DFT results

Formula; Space group; Method; Result
tetragonal BaAg2InSe4; I-42m, No. 121; r2SCAN; "cell volume 438.6 Å³; number of formula units Z 2"
PdNi3B2; Fmm2; PET-OMat-S (machine-learned potential); "cell volume 230.2 Å³; number of formula units Z 4; volume per atom 9.592 Å³"
monoclinic Hf4Ni4Si5Ge3; Cm, No. 8; r2SCAN; "cell volume 473.1 Å³; number of atoms in the cell 32"
orthorhombic HfCoP; Pnma, No. 62; r2SCAN; "cell volume 160.7 Å³; number of formula units Z 4"
WMo3; P21/m; r2SCAN; "cell volume 128.9 Å³; number of atoms in the cell 8"
tetragonal IrPt2Pd; P4/mmm, No. 123; r2SCAN-L; "cell volume 61.18 Å³; number of atoms in the cell 4"
orthorhombic Na2GeO3; Cmc21, No. 36; HSE06; cell volume (24 atoms) 334.1 Å³
MgWO4; C2/c; rev-vdW-DF2; cell volume (24 atoms) 289.8 Å³